First-principles data

When the Mg-Y-Ag compound MgYAg₂ (P4/mmm) is calculated with GGA-PBEsol, the conventional cell volume is 82.00 Å³, the number of atoms in the cell is 4 and the volume per atom is 20.50 Å³.
We ran PET-MAD-S 1.6 (machine-learned potential) on MgCdSeS (P1) and found that its conventional cell volume (8 atoms) is 199.9 Å³ and its volume per atom is 24.99 Å³.
When Pb₄SSe₃ (Pmm2) is calculated with rev-vdW-DF2, the conventional cell volume is 229.2 Å³ and the number of atoms in the cell is 8.
We ran GGA-PBE on monoclinic Li₂SO₄ and found that its conventional cell volume (28 atoms) is 352.5 Å³.
We ran HSE on the Au-Cu-Al compound AuCuAl (Ama2) and found that its conventional cell volume is 174.3 Å³ and its number of formula units Z is 4.
When the strontium lead platinum oxide SrPbPt₂O₆ (P2₁/m) is calculated with r²SCAN, the conventional cell volume (Z = 2) is 283.2 Å³.
When CsCl-type TlBr is calculated with r²SCAN, the conventional cell volume (Z = 1) is 63.84 Å³ and the volume per atom is 31.92 Å³.
We ran revTPSS on MgCd (Pmma) and found that its conventional cell volume is 82.48 Å³ and its number of atoms in the cell is 4.
When the molybdenum antimonide MoSb (Pm3̄m) is calculated with revPBE, the conventional cell volume is 37.95 Å³ and the number of atoms in the cell is 2.
When In₃NPAs (P3m1) is calculated with GGA-PBEsol, the conventional cell volume (6 atoms) is 136.5 Å³ and the volume per atom is 22.74 Å³.
We ran r²SCAN on the Gd-Pd-Ga compound Gd₆PdGa₃ (C2/m) and found that its conventional cell volume is 1008 Å³, its number of formula units Z is 4 and its volume per atom is 25.19 Å³.
We ran r²SCAN on Y₆SeS₅ (C2/m) and found that its conventional cell volume (Z = 2) is 518.6 Å³.
We ran r2SCAN+rVV10 on LaSiI (R-3m) and found that its conventional cell volume (hexagonal axes, 18 atoms) is 549.9 Å³.
We ran SevenNet-0 (machine-learned potential) on the lithium tantalum niobium oxide Li₂TaNbO₆ (Amm2) and found that its conventional cell volume (20 atoms) is 293.4 Å³ and its volume per atom is 14.67 Å³.
When MgZnO2 (P3m1) is calculated with GGA-PBEsol, the conventional cell volume is 47.43 Å³ and the number of atoms in the cell is 4.
We ran CHGNet 0.3.0 (machine-learned potential) on the magnesium nickel oxide Mg₃NiO₄ (Pm3̄m) (remark: not the ground state) and found that its conventional cell volume (Z = 1) is 76.16 Å³.
When the potassium indium tin oxide KInSn₂O₆ (P4/mmm) is calculated with PBE+D3(BJ), the conventional cell volume is 134.9 Å³, the number of atoms in the cell is 10 and the volume per atom is 13.49 Å³.
We ran GGA-PBEsol on K2BiNbO6 (Fm-3m) and found that its conventional cell volume is 538.4 Å³ and its number of formula units Z is 4.
We ran GGA-PBEsol on the Ir-Pd compound Ir₅Pd (P4/mmm) and found that its conventional cell volume is 84.92 Å³ and its number of atoms in the cell is 6.
When the Y-Ni-In compound Y₂Ni₂In (Immm) is calculated with r²SCAN, the conventional cell volume is 199.4 Å³ and the number of formula units Z is 2.
When the scandium beryllium hydride ScBe₂H (P6̄m2) is calculated with r²SCAN, the conventional cell volume (Z = 1) is 41.52 Å³ and the volume per atom is 10.38 Å³.
When the praseodymium copper nitride Pr₂CuN₃ (Immm) is calculated with r²SCAN, the conventional cell volume (12 atoms) is 165.0 Å³ and the volume per atom is 13.75 Å³.
We ran GGA-PBEsol on WSbO₄ (I4₁/a) and found that its conventional cell volume (Z = 4) is 304.3 Å³ and its volume per atom is 12.68 Å³.
When Co4CuAgAl2 (Cmmm) is calculated with optB88-vdW, the conventional cell volume is 198.2 Å³ and the number of formula units Z is 2.
When the zirconium tin selenide ZrSn₂Se₆ (R3̄) is calculated with HSE06+D3(BJ), the conventional cell volume (hexagonal axes, 27 atoms) is 668.3 Å³ and the volume per atom is 24.75 Å³.
We ran r²SCAN on the W-Pt-Al compound WPt₁₂Al₃ (P4/mmm) and found that its conventional cell volume is 238.6 Å³, its number of formula units Z is 1 and its volume per atom is 14.91 Å³.
When the silver strontium lead oxide Ag₄SrPbO₄ (C2) is calculated with MACE-MPA-0 (machine-learned potential), the conventional cell volume is 379.7 Å³ and the number of formula units Z is 2.
We ran HSEsol on MgGa2Te4 (I-4) and found that its conventional cell volume (14 atoms) is 440.4 Å³.
When Zr₄C₃O (Pm3̄m) is calculated with r²SCAN, the conventional cell volume (8 atoms) is 102.2 Å³.
We ran r²SCAN on CaAl2Se2Te2 (Cccm) and found that its conventional cell volume (Z = 4) is 816.3 Å³.
We ran GGA-PBEsol on LaAu4In3 (P4/mmm) and found that its conventional cell volume (Z = 1) is 183.9 Å³.
When the iron ruthenium phosphide Fe₂RuP₄ (Pmn2₁) is calculated with r2SCAN+rVV10, the conventional cell volume (14 atoms) is 176.7 Å³.